crystal, space group, method, result
Cr4 Mg1 O7, "C2/c, no. 15", PBE+U, volume of the unit cell (Z = 4) 647.5 Å³
pyrite PtN₂, -, r²SCAN+D3(BJ)-ATM, volume of the unit cell (12 atoms) 111.4 Å³
wurtzite ZnO, -, PET-MAD-S 1.6 (machine-learned potential), cell volume (Z = 2) 47.21 Å³
As1 H1 Ti2, "Cmcm, no. 63", r2SCAN meta-GGA, cell volume (16 atoms) 204.8 Å³